First-principles data

Si₅C₂Ge₃ (R3m) | GGA-PBEsol | cell volume (hexagonal axes) 490.5 Å³ | number of formula units Z 3 | volume per atom 16.35 Å³
Mg3ZnCd2Se3Te3 (Cm) | r²SCAN | cell volume 709.9 Å³ | number of formula units Z 2
MnBi (P63/mmc) | DFT-LDA | cell volume (Z = 2) 82.21 Å³
MnPtNi₆ (Fm3̄m) | SevenNet-0 (machine-learned potential) | cell volume 372.6 Å³ | number of atoms in the cell 32
IrRh4In5 (P4/mmm) | r²SCAN | cell volume (10 atoms) 165.1 Å³
SrCaNd2Co4 (P3m1) | r²SCAN | cell volume 208.2 Å³ | number of formula units Z 1 | volume per atom 26.02 Å³
Ag₄Cu₅Al₃ (P3m1) | HSE | cell volume 175.0 Å³ | number of atoms in the cell 12
CoPt₃Ge₂Si₂ (Pm) | GGA-PBEsol | cell volume (Z = 1) 116.7 Å³ | volume per atom 14.59 Å³
CsRbK2Nb4O12 (I4/mmm) | r2SCAN+rVV10 | cell volume (40 atoms) 523.1 Å³
Na2LiCoH6 (P-3m1) | GGA-PBEsol | cell volume 103.2 Å³ | number of formula units Z 1 | volume per atom 10.32 Å³
PtTeSe (P3̄m1) | optB86b-vdW | cell volume 136.9 Å³ | number of formula units Z 2 | volume per atom 22.82 Å³
Bi3GaSe6 (C2/m) | r2SCAN+rVV10 | cell volume (Z = 4) 1154 Å³ | volume per atom 28.85 Å³
CoCu₆Al (R3̄m) | EAM (force field) | cell volume (hexagonal axes, 24 atoms) 305.0 Å³ | volume per atom 12.71 Å³
MnO (P4₂/mmc) | PBE+U (remark: not the ground state; doubtful) | cell volume 56.10 Å³ | number of atoms in the cell 4
RuCuIn (P4/nmm) | GGA-PBEsol | cell volume (Z = 2) 89.09 Å³ | volume per atom 14.85 Å³
ZnV₂O₆ (P1̄) | r²SCAN | cell volume (27 atoms) 300.8 Å³